Crystal  Space group  measured  Theory  Remark  Result
ordered Sr0.75Ca0.25F2  No. 139  -  DFT (r2SCAN)  -  energy above the ground-state hull 10 meV atom⁻¹; cohesive energy 5.44 eV per atom; density 4.07 g/cm³
ordered GeTe0.8Se0.2  No. 139  -  r2SCAN+rVV10  -  energy above the ground-state hull 70 meV atom⁻¹; cohesive energy 3.34 eV per atom; density 6.24 g/cm³; formation energy per atom including spin-orbit coupling -0.027 eV per atom
C14H34N12O12S4  No. 2  -  r2SCAN+rVV10  -  energy above the ground-state hull 86 meV atom⁻¹; cohesive energy 4.37 eV per atom; density 1.69 g/cm³
RbBeCl3 (rubidium beryllium chloride)  No. 12  -  r2SCAN+rVV10  -  energy above the ground-state hull 0.0 meV atom⁻¹; cohesive energy 3.75 eV per atom; density 2.67 g/cm³
lithiomarsturite (LiCa2Mn2Si5O14(OH))  -  density 3.32 g/cm³ (lithiomarsturite, measured specific gravity, natural sample)  r2SCAN+U  -  energy above the ground-state hull 0.0 meV atom⁻¹; density 3.25 g/cm³
K2Nd(NO3)5·2H2O  Fdd2  -  DFT (r2SCAN)  4f levels left out  energy above the ground-state hull 0.0 meV atom⁻¹; density 2.59 g/cm³
BaSrMnTe3  Cmcm  -  r2SCAN+rVV10  -  energy above the ground-state hull 28 meV atom⁻¹; cohesive energy 4.08 eV per atom; density 5.16 g/cm³; formation energy per atom including spin-orbit coupling -1.548 eV per atom
TbDyAg2S4 (terbium dysprosium silver sulfide)  No. 35  -  DFT (r2SCAN)  4f levels left out  energy above the ground-state hull 0.0 meV atom⁻¹; density 6.30 g/cm³